First-principles data

β-NaGaO2 by DFT-r2SCAN => maximum Pockels coefficient r_max 0.86 pm/V, maximum n³r 4.23 pm/V, largest n³r divided by the dielectric constant along the field 0.63 pm/V
orthorhombic Ba2YInS5 (No. 36) by r2SCAN and r2SCAN+rVV10 => maximum Pockels coefficient r_max 1.85 pm/V, maximum n³r 23.4 pm/V, largest n³r divided by the dielectric constant along the field 1.89 pm/V